First-principles data

Task: estimate the DFT (r2SCAN) result for Mg3Zn5S8 (magnesium zinc sulfide) [R3m].
Answer: unit cell volume (hexagonal axes, 48 atoms) 991.0 Å³ and volume per atom 20.64 Å³

Task: estimate the DFT (r2SCAN) result for WMoSi4 (tungsten molybdenum silicide) [Cmme].
Answer: unit-cell volume 321.8 Å³ and number of atoms in the cell 24

Q: What does PET-MAD-S 1.6 (machine-learned potential) give for Ca2PdIn intermetallic [P4/mmm]?
A: The unit cell volume (4 atoms) is 98.89 Å³ and the volume per atom is 24.72 Å³.

Q: What does PET-MAD-S 1.6+D3(BJ) (machine-learned potential) give for GaAl3N4 [P3m1]?
A: The cell volume (8 atoms) is 84.44 Å³.

Q: What does DFT-PBEsol give for Fe2Co2PtNi intermetallic [Amm2]?
A: The volume of the conventional unit cell is 139.0 Å³ and the number of formula units Z is 2.

Q: What does r2SCAN+D3(BJ) give for InAsSb2Se2Te4 [Pm]?
A: The volume of the conventional unit cell (Z = 1) is 289.8 Å³.

Task: estimate the DFT-PBEsol result for TaVCu6Zn4 [I4/mmm].
Answer: cell volume (24 atoms) 303.3 Å³

Task: estimate the rVV10 result for Ga2AlB2N5 [R3m].
Answer: volume of the unit cell (hexagonal axes) 280.6 Å³ and number of formula units Z 3

Q: What does rVV10 give for HfSeTe [P3m1]?
A: The volume of the conventional unit cell (Z = 1) is 85.76 Å³.

Q: What does DFT (r2SCAN) give for Sc2Mg2Zn [Cmmm]?
A: The cell volume (Z = 2) is 221.0 Å³.

Task: estimate the r2SCAN+rVV10 result for C6H5OF [P21].
Answer: conventional cell volume (26 atoms) 238.7 Å³ and volume per atom 9.180 Å³

Q: What does DFT (r2SCAN) give for Bi2Ta2O7 (bismuth tantalum oxide) [Fd-3m]?
A: The unit cell volume is 1224 Å³ and the number of atoms in the cell is 88.

Task: estimate the MACE-MPA-0 (machine-learned potential) result for Pb2SbTaO6 [P4/mmm].
Answer: unit cell volume 148.4 Å³ and number of atoms in the cell 10

Task: estimate the r2SCAN+rVV10 result for Cu(CO)(HSO4) [P21/c].
Answer: unit cell volume (36 atoms) 453.6 Å³

Q: What does r2SCAN+rVV10 give for PbBi2Po4 [R-3m]?
A: The unit cell volume (hexagonal axes) is 766.1 Å³, the number of atoms in the cell is 21 and the volume per atom is 36.48 Å³.

Task: estimate the r2SCAN+D3(BJ) result for Ti4S5Te3 [P3m1].
Answer: unit-cell volume (12 atoms) 267.5 Å³

Q: What does DFT (r2SCAN) give for Sr4N2BrCl [P2/m]?
A: The cell volume V is 190.5 Å³ and the number of formula units Z is 1.

Task: estimate the DFT (r2SCAN) result for Sr2MoOS3 [P1].
Answer: unit cell volume 906.8 Å³ and number of atoms in the cell 42

Q: What does DFT-PBEsol give for CdSnO3 [Cm]?
A: The unit cell volume (20 atoms) is 250.9 Å³.

Task: estimate the DFT (LDA) result for Ca2AsI [P3m1].
Answer: cell volume V (4 atoms) 128.2 Å³ and volume per atom 32.06 Å³

Q: What does DFT-PBEsol give for Mg3CTe [Pm-3m]?
A: The conventional cell volume (5 atoms) is 88.62 Å³.

Task: estimate the DFT (r2SCAN) result for CsZnH3 (cesium zinc hydride) [Pm-3m].
Answer: volume of the conventional unit cell (5 atoms) 68.55 Å³

Task: estimate the r2SCAN+rVV10 result for Al3RhO6 (aluminum rhodium oxide) [R3].
Answer: unit cell volume (hexagonal axes, Z = 3) 269.4 Å³

Task: estimate the PET-MAD-S 1.6 (machine-learned potential) result for LaYCu2In6 intermetallic [Amm2].
Answer: volume of the unit cell 460.6 Å³ and number of atoms in the cell 20

Q: What does DFT (r2SCAN) give for LaCoO3 (lanthanum cobalt oxide) [R-3c]?
A: The unit cell volume (hexagonal axes) is 330.3 Å³, the number of atoms in the cell is 30 and the volume per atom is 11.01 Å³.

Task: estimate the DFT (r2SCAN) result for Ag2Al intermetallic [C2/m].
Answer: unit cell volume 198.7 Å³ and number of formula units Z 4

Q: What does DFT-PBEsol give for ZrNbFe2P2 (zirconium niobium iron phosphide) [Pmn21]?
A: The volume of the unit cell (12 atoms) is 155.5 Å³.

Task: estimate the PET-OMat-S (machine-learned potential) result for YSc2S3 (yttrium scandium sulfide) [P-3m1].
Answer: volume of the conventional unit cell (6 atoms) 113.3 Å³

Q: What does DFT-PBE give for Si2CGe [R3m]?
A: The unit cell volume (hexagonal axes) is 183.5 Å³ and the number of atoms in the cell is 12.

Task: estimate the DFT-PBEsol result for Ga3PAs2 [P3m1].
Answer: unit cell volume 130.8 Å³, number of formula units Z 1 and volume per atom 21.81 Å³

Task: estimate the PET-OMat-S (machine-learned potential) result for Sc3Au5 intermetallic [P4/mmm].
Answer: volume of the conventional unit cell 152.0 Å³, number of formula units Z 1 and volume per atom 19.00 Å³

Task: estimate the DFT (r2SCAN) result for Sr2IrN2 [I4/mmm].
Answer: unit cell volume 191.0 Å³ and number of formula units Z 2